First-principles data

When Al replacing Sn in Hf$_{3}$SnO$_{8}$ (hafnium tin oxide) (space group P2, monoclinic) (growth conditions most conducive to defect formation) is calculated with r²SCAN with HSE06 band edges, the energy of defect formation with the Fermi level at the gap centre is 0.69 eV.